DFT results

crystal  space group  system  theory  remark  result
Na2DyCl5  Pnma, orthorhombic  -  r2SCAN+rVV10  -  theoretical density 3.54 g/cm³; decomposition energy (negative if stable) 0 meV per atom
Pt2Si(101) contact to cubic ZnS(110)  -  -  r2SCAN+rVV10 with HSE06 band edges  this method failed a lab check: a barrier's change between two metals on one substrate  n-type SBH 1.80 eV; p-type SBH 1.60 eV
Sr(IO3)2·H2O  C2/c, monoclinic  free holes  r2SCAN+SOC  -  Seebeck coefficient at 300 K and a carrier concentration of 1e+18 cm⁻³ 667 μV/K; Seebeck coefficient at 300 K and a carrier concentration of 1e+19 cm⁻³ 469 μV/K; Seebeck coefficient at 300 K and a carrier concentration of 1e+20 cm⁻³ 272 μV/K; Seebeck coefficient at 300 K and a carrier concentration of 1e+21 cm⁻³ 93 μV/K
CaB2C2  I4/mcm, tetragonal  free holes  HSE06+SOC  -  Seebeck coefficient at 600 K and a carrier concentration of 1e+18 cm⁻³ 664 μV/K; Seebeck coefficient at 600 K and a carrier concentration of 1e+19 cm⁻³ 466 μV/K; Seebeck coefficient at 600 K and a carrier concentration of 1e+20 cm⁻³ 274 μV/K; Seebeck coefficient at 600 K and a carrier concentration of 1e+21 cm⁻³ 121 μV/K
ZnPtO3  R-3, rhombohedral  -  DFT-r2SCAN  -  K/μ 4.40; vl 5.02 km/s; transverse speed of sound 2.09 km/s; vm 2.37 km/s; Debye temperature 319 K; minimum phonon thermal conductivity 1.0 W/(m·K)
Y2OS2  P21/c, monoclinic  F on the O site (F_{O}), at the allowed chemical potentials that minimize its formation energy  r2SCAN with HSE06 band edges  further charges may be stable  formation energy ΔEf with the Fermi level at the center of the bandgap -0.45 eV
Ba3Sr3SnGeO2  R-3m  -  DFT-PBEsol  doubtful: the cell and its end members may not have kept one structure  formation energy referenced to the R-3m phases of Ba3Sr3Sn2O2 and Ba3Sr3Ge2O2 2.852 meV per atom
La3IrPt  C2/m, monoclinic  -  DFT-r2SCAN  -  La 5d partial density of states at the Fermi level per eV per La atom 0.69; La 4f partial density of states at the Fermi level per eV per La atom 0.072; Ir 5d partial density of states at the Fermi level per eV per Ir atom 0.11; Pt 5d partial density of states at the Fermi level per eV per Pt atom 0.084
In0.938Co0.062Sb  F-43m, cubic  substitutionally disordered alloy  r2SCAN+rVV10  -  site-averaged size of the atomic-sphere spin moment on cobalt 2.05 μ_B
NaCu2NbS4  Ama2, orthorhombic  -  DFT-r2SCAN  -  electron effective mass m* 1.90 m₀
CsHgTe2  Cccm, orthorhombic  -  r2SCAN+rVV10  -  average imaginary part of the interband relative permittivity (800–2500 nm) 4.5
AgGa3As2Se2  P-4m2, tetragonal  -  DFT-HSE06  -  theoretical min. direct gap 0.95 eV; theoretical band gap including spin-orbit coupling 0.88 eV
Ca2BiSb2  Immm  -  DFT-r2SCAN  -  ΔHf -0.82 eV/atom
Ni3InSnS2  R-3m, rhombohedral  -  DFT-r2SCAN  -  theoretical band gap including spin-orbit coupling 0.00 eV
ScMn6GaGe5  P-6m2, hexagonal  -  PBEsol+DMFT at 600 K with a fixed double counting  -  magnetic-ion share of the DMFT DOS at the gap edge where that share is smaller (0 if gapless or if a wide band sets the gap) 0.00 %
ZrIrSi(101) slab  Pnma, orthorhombic  -  DFT-r2SCAN  -  WF 3.67 eV